ordered Mg2Ge0.5Si0.5 (P4/mmm), mobile holes (h⁺)
functional: HSE06 + SOC
peak relaxation-time-normalized power factor at 300 K: 18 ×10¹⁰ W/(m K² s)
peak relaxation-time-normalized power factor at 600 K: 51 ×10¹⁰ W/(m K² s)
peak relaxation-time-normalized power factor at 900 K: 91 ×10¹⁰ W/(m K² s)

ZnInAlSe4 (I-4), mobile holes (h⁺)
functional: r2SCAN + SOC
maximum power factor per unit relaxation time (PF/τ) for Seebeck magnitudes ≥ 100 μV/K at 300 K: 11 ×10¹⁰ W/(m K² s)

MgGeAs2 (I-42d), electrons
functional: r2SCAN + SOC
peak relaxation-time-normalized power factor at 300 K: 23 ×10¹⁰ W/(m K² s)
peak relaxation-time-normalized power factor at 600 K: 60 ×10¹⁰ W/(m K² s)
peak relaxation-time-normalized power factor at 900 K: 88 ×10¹⁰ W/(m K² s)

NaAuF4 (I4/mcm), electrons
functional: r2SCAN + SOC
peak relaxation-time-normalized power factor at 300 K: 24 ×10¹⁰ W/(m K² s)
peak relaxation-time-normalized power factor at 600 K: 34 ×10¹⁰ W/(m K² s)
peak relaxation-time-normalized power factor at 900 K: 33 ×10¹⁰ W/(m K² s)